DFT results

Formula & Symmetry & Functional & Remark & Result \\
\hline
Zr5AgPb3 & P6_3/mcm & DFT-r2SCAN & - & unit cell volume (18 atoms) 404.1 Å³; volume per atom 22.45 Å³ \\
CdAlSbS & R3m & DFT-PBEsol & - & unit cell volume (hexagonal axes, Z = 3) 321.8 Å³ \\
Zr2CuHg & P4/mmm & PET-OMat-S (machine-learned potential) & - & unit cell volume 77.80 Å³; number of atoms in the cell 4 \\
CaHgNi4 & F-43m & DFT-r2SCAN & doubtful: the cells may be in different spin or electronic states, so their differences needn't come from the stated change & unit cell volume (Z = 4) 340.5 Å³ \\